Calculated properties

| Crystal | Space group | System | Theory | Remark | Result |
|---|---|---|---|---|---|
| cubic diamond (C) | - | pair made of a substitutional As impurity and a substitutional N impurity | r2SCAN | - | binding energy (positive if they attract) (As_C(+1) + N_C(+1) → As_C–N_C(+2)) -0.62 eV; binding energy (positive if they attract) (As_C(+1) + N_C(0) → As_C–N_C(+1)) 0.49 eV; binding energy (positive if they attract) (As_C(+1) + N_C(-1) → As_C–N_C(0)) 2.05 eV |
| FeB2 | #62 | - | r2SCAN | - | theoretical band gap 0.54 eV |
| LaMgAu4In2 | R-3m | - | r2SCAN | - | field gradient Vzz (La) 1.26 ×10²¹ V/m²; field gradient's asymmetry (La) 0.00; quadrupole coupling size (La) 6.30 MHz; highest NQR line (La) 1.35 MHz; field gradient Vzz (Mg) 0.97 ×10²¹ V/m²; field gradient's asymmetry (Mg) 0.00 |
| CaAsP | #9 | - | r2SCAN | - | mean Bader basin volume (Ca) 14.5 Å³; mean Bader basin volume (As) 27.3 Å³; mean Bader basin volume (P) 26.9 Å³ |
| BOF | #8 | - | r2SCAN+rVV10 and r2SCAN | - | strongest infrared line 1234 cm-1; strongest infrared line's intensity 1437 km/mol; total infrared intensity 2138 km/mol; highest polar longitudinal frequency 1562 cm-1 |
| Bi2TeO6 | #14 | O-site C, 4e Wyckoff site, (x, y, z) = (0.31, 0.15, 0.01) | r2SCAN with HSE06 band edges | - | transition level above valence band (+4/+3) 2.65 eV; transition level below conduction band (+4/+3) 2.27 eV; transition level above valence band (+1/-2) 3.08 eV; transition level below conduction band (+1/-2) 1.83 eV |
| Ga2AlAs3 | F222 | - | PBEsol | - | density of states within about 0.4 eV of the Fermi level 0.347 states/eV per atom; highest zone-centre vibration of the computed cell 289.8 cm⁻¹ |
| MgIrGe | #62 | - | r2SCAN | - | plasma frequency 4.20 eV; rms Fermi velocity 5.55 ×10⁵ m/s; resistivity times mean free path 16.4 ×10⁻¹⁶ Ω m²; lowest plasma frequency 3.23 eV; highest plasma frequency 5.43 eV; resistivity times mean free path along best axis 10.3 ×10⁻¹⁶ Ω m² |
| copper aluminum ditelluride (001) (I-42d) covered by indium phosphide (100) (F-43m), lattice match 2 | - | - | r2SCAN+rVV10 | - | shortest distance across 2.24 Å |
| Ca3PN | Pm-3m | electrons | r2SCAN + spin-orbit coupling | - | highest power factor over relaxation time (300 K) 5.7 ×10¹⁰ W/(m K² s); highest power factor over relaxation time (600 K) 15 ×10¹⁰ W/(m K² s); highest power factor over relaxation time (900 K) 28 ×10¹⁰ W/(m K² s) |
| Hf3CoAl3Si2 | #189 | - | r2SCAN | - | absorption of a small sphere in water (400 to 700 nm) 11 μm²/μm³; absorption of a small sphere in water (700 to 1350 nm) 4.2 μm²/μm³ |
| Sc2S2Te(010) slab | #71 | thickness t = 5.1 Å | r2SCAN | - | surface energy 0.36 J/m2 |
| Be15FeO16 | #8 | - | PBE0 | the magnetic order is undecided | net magnetic moment 0.12 μB/atom |
| Sr3Fe2O5 | #71 | 600 K | r2SCAN+U | - | frequency below which heat is carried in 100 nm grains (50%) 94 cm-1; frequency below which heat is carried in 100 nm grains (90%) 315 cm-1 |
| WVRu6 | #187 | - | PBEsol | - | volume 13.6 Å³/atom |
| Y2TaRu5B2 | #127 | - | r2SCAN | - | mean Bader charge (Y) 1.62 e; mean Bader charge (Ta) 1.15 e; mean Bader charge (Ru) -0.73 e; mean Bader charge (B) -0.38 e |
| CaIn4 | #12 | - | r2SCAN | - | plasma frequency 3.45 eV; rms Fermi velocity 6.70 ×10⁵ m/s; resistivity times mean free path 29.9 ×10⁻¹⁶ Ω m²; lowest plasma frequency 2.86 eV; highest plasma frequency 3.87 eV; resistivity times mean free path along best axis 25.4 ×10⁻¹⁶ Ω m² |
| PuWO6 | R-3 | - | r2SCAN | - | energy above hull 168 meV/atom; cohesive energy 5.87 eV/atom; density 7.50 g/cm³; formation energy with spin-orbit coupling -2.386 eV/atom |
| Ba4AlGe3 | #25 | - | r2SCAN | - | electrons per atom (filled shells, Ba 5p) 6.0; band centre from the Fermi level (filled shells, Ba 5p) -14.14 eV; electrons per atom (filled shells, Al 3p) 2.6; band centre from the Fermi level (filled shells, Al 3p) -1.93 eV; electrons per atom (filled shells, Ge 4s) 1.6; band centre from the Fermi level (filled shells, Ge 4s) -8.05 eV |
| NaAgPdF6 | #163 | - | r2SCAN shifted to the HSE06 gap | - | theoretical onset above band gap 0.08 eV; onset of direct absorption at 10 per μm 2.41 eV; direct absorption at 589 nm 0.00 per μm; efficiency of an ideal solar cell 0.5 μm thick by direct absorption 15.7 % |
| ordered CdTe0.25Se0.75 | #160 | temperature: 300 | HSE06 | - | lattice thermal conductivity along c at 300 K by the Boltzmann equation in HSE06 4.91 W/(m K) |
| Y2AgP2O | C2/m | - | r2SCAN | - | volume 18.7 Å³/atom |
| SmMn2Si2 | #139 | - | r2SCAN | - | nearest neighbours (Si–Si) 2.43 Å; nearest neighbours (Mn–Si) 2.47 Å; nearest neighbours (Sm–Si) 3.13 Å |
| LiBeBi | P63mc | - | r2SCAN+rVV10 | - | density 6.80 g/cm³; energy above competing phases 149 meV/atom; cohesive energy 2.81 eV/atom |
| C2H8FN4O4P | #9 | external pressure of 4.5 GPa | HSE06+BSE | - | binding energy of the lowest direct exciton 2.457 eV; energy of the lowest bright exciton 5.141 eV; refractive index at 589 nm with excitons 1.747 |
| LiIO3 | P63 | at 300 K | r2SCAN | - | frequency below which heat is carried (50%) 60 cm-1; frequency below which heat is carried (90%) 200 cm-1 |
| BaErCuS3 | #63 | - | r2SCAN | - | electron density of states mass 0.64 m_e; effective density of conduction states at 300 K 1.3e+19 per cm³; distance to the next conduction band 0.54 eV; hole mass 0.98 m_e; hole density of states mass 1.1 m_e; effective density of valence states at 300 K 2.8e+19 per cm³ |
| Ag3InGa2Se6 | #82 | - | r2SCAN+rVV10 | - | energy above hull 1 meV/atom; cohesive energy 3.38 eV/atom; density 5.71 g/cm³ |
| Ru4Pt | #71 | at the lattice parameters of Ru4Ni | r2SCAN | - | density of states within about 0.2 eV of the Fermi level 0.771 states/eV per atom |
| copper aluminum ditelluride (001) (I-42d) covered by YNiSb (100) (F-43m) | - | - | r2SCAN+rVV10 | - | shortest distance across 2.33 Å; interface dipole -2.30 eV |
| TiFe3Ni12 | P4/mmm | - | r2SCAN | - | field gradient Vzz (Ti) -0.03 ×10²¹ V/m² |
| Rb3NaIr2O8 | #12 | - | r2SCAN | - | largest spin moment within a sphere 0.31 μB |